First-principles data

* Pd<sub>3</sub>BaSi<sub>5</sub> (R3m, rhombohedral): r2SCAN volume of the unit cell (hexagonal axes, Z = 3) 520.0 Å³, volume per atom 19.26 Å³
* Ag<sub>2</sub>ScSi<sub>2</sub> (I4/mmm, tetragonal): HSE06 cell volume V 174.6 Å³, number of atoms in the cell 10, volume per atom 17.46 Å³
* PbZnPt (Pnma, orthorhombic): r2SCAN unit-cell volume 231.1 Å³, number of formula units Z 4, volume per atom 19.26 Å³
* ilmenite-type MgGeO<sub>3</sub> (R-3, rhombohedral): r²SCAN+U volume of the conventional unit cell (hexagonal axes, 30 atoms) 291.0 Å³
* simple cubic Ge: LAK conventional cell volume (1 atom) 20.40 Å³, volume per atom 20.40 Å³
* Sc<sub>4</sub>SiGeS<sub>2</sub> (I-4m2, tetragonal): r2SCAN unit cell volume 308.8 Å³, number of formula units Z 2
* SnYbRa<sub>2</sub>O<sub>6</sub> (Fm-3m, cubic): r2SCAN unit cell volume (Z = 4) 614.8 Å³
* 2Ha-TaSe<sub>2</sub>: r²SCAN+D4 unit cell volume 135.7 Å³, number of formula units Z 2
* ZnRbP (P4/nmm, tetragonal): r2SCAN cell volume V (Z = 2) 145.6 Å³, volume per atom 24.27 Å³
* gamma′-Co<sub>4</sub>N: PW91 volume of the unit cell 51.56 Å³, number of formula units Z 1, volume per atom 10.31 Å³
* Ga<sub>6</sub>NiSr (P4/mmm, tetragonal): r2SCAN cell volume V (Z = 1) 146.1 Å³
* Sr6GeO8 (Fm-3m): HSE06 unit-cell volume (60 atoms) 1006 Å³
* Lu (P6<sub>3</sub>/mmc, hexagonal): PBEsol unit cell volume (2 atoms) 54.59 Å³, volume per atom 27.30 Å³
* MgCdSSe (P3m1, trigonal): PBEsol unit cell volume 203.6 Å³, number of formula units Z 2
* Al<sub>2</sub>MgCa<sub>4</sub>Si<sub>3</sub>O<sub>14</sub> (P1, triclinic): r²SCAN+rVV10 unit cell volume (24 atoms) 299.0 Å³, volume per atom 12.46 Å³
* diamond cubic Si (Fd-3m, cubic): r2SCAN cell volume (8 atoms) 161.3 Å³
* Mg<sub>3</sub>Sr<sub>3</sub>Ca<sub>5</sub>Ba (Cmm2, orthorhombic): PET-MAD-S 1.6 (machine-learned potential) volume of the conventional unit cell 1017 Å³, number of atoms in the cell 24
* Rh<sub>2</sub>Mo (P6<sub>3</sub>/mmc, hexagonal): PBEsol cell volume 85.77 Å³, number of formula units Z 2
* CaLa<sub>2</sub>CSn (P4/mmm, tetragonal): PBEsol volume of the conventional unit cell (Z = 1) 131.5 Å³
* KCl2 (I4/mmm): r²SCAN+D4 volume of the conventional unit cell (12 atoms) 378.0 Å³
* CdAlAsTe (R3m): PET-OMAD-S (machine-learned potential) cell volume V (hexagonal axes, 12 atoms) 334.5 Å³
* VMoN2 (P-3m1): PBE cell volume V (4 atoms) 37.46 Å³, volume per atom 9.365 Å³
* Tl<sub>2</sub>PoSe<sub>4</sub> (Pmc2<sub>1</sub>, orthorhombic): r²SCAN+rVV10 unit cell volume 838.3 Å³, number of formula units Z 4
* Cd<sub>4</sub>HgTe<sub>5</sub> (R3m, rhombohedral): r²SCAN+rVV10 unit cell volume (hexagonal axes) 1039 Å³, number of formula units Z 3